Simulation summary

B2 ruthenium aluminide by r2SCAN → volume of the conventional unit cell 26.48 Å³, number of atoms in the cell 2